According to r²SCAN+D4, C10H24Cu2N4O8 in #2 (remark: not the ground state) has a cell volume V (48 atoms) of 401.5 Å³. At the LAK level, AlB4N5 in #119 shows a cell volume V of 135.6 Å³ and a number of formula units Z of 2. According to PBE+U, Fe2SO4 in #14 has a cell volume V of 390.9 Å³ and a number of formula units Z of 4. At the LDA level, GeSSe in #156 shows a cell volume V (3 atoms) of 60.14 Å³. At the HISS level, CuW5 in #65 shows a cell volume V of 183.9 Å³ and a number of formula units Z of 2. According to PBEsol, sodium thiophosphate (Na3PS4) in #31 has a cell volume V (Z = 2) of 410.0 Å³. According to r²SCAN+rVV10, zinc-blende magnesium telluride has a cell volume V of 266.9 Å³ and a number of atoms in the cell of 8. At the HSE06 level, Cd2MgTe2Se in #1 shows a cell volume V (Z = 2) of 389.0 Å³.